Pnma SrGd2O4(100) on I41/amd HfSiO4(100)
functional: r2SCAN+rVV10
work of separation per unit area: 1.14 J/m^2
smallest cross-interface atomic separation: 2.10 Å
dipole potential step across the interface: -3.02 eV